First-principles data

AlCrF6 (R-3, #148) by r²SCAN => volume of the conventional unit cell (hexagonal axes, 24 atoms) 268.8 Å³, volume per atom 11.20 Å³
molybdenum trioxide (Ama2, #40) by r²SCAN => unit cell volume (16 atoms) 253.6 Å³
Nb3S5 (P1, #1) by r²SCAN => cell volume (16 atoms) 293.9 Å³
Ga3Mg (I4/mmm, #139) by PBEsol => volume of the conventional unit cell (8 atoms) 142.6 Å³
ScSiTe (P-3m1, #164) by r2SCAN+D4 => cell volume V 146.0 Å³, number of formula units Z 2, volume per atom 24.33 Å³
CaBa3Te2Se2 (Pm, #6) by PET-MAD-S 1.6 (machine-learned potential) => unit cell volume (8 atoms) 297.2 Å³
AlZn2Ta (P4/mmm, #123) by HSE06 => volume of the conventional unit cell (4 atoms) 60.59 Å³
NbTaO4F2 (Imm2, #44) by PBEsol => cell volume V 242.9 Å³, number of atoms in the cell 16
ordered Sc0.75In0.25N (C2/m, #12) by r²SCAN => cell volume 374.5 Å³, number of atoms in the cell 32
NiAl (P6/mmm) by LDA => volume of the unit cell (6 atoms) 80.04 Å³, volume per atom 13.34 Å³
AlGaIn2O6 (Cm, #8) by PBEsol => cell volume 232.2 Å³, number of formula units Z 2, volume per atom 11.61 Å³
TiHfSe4 (Imma) by r²SCAN => unit cell volume 582.4 Å³, number of atoms in the cell 24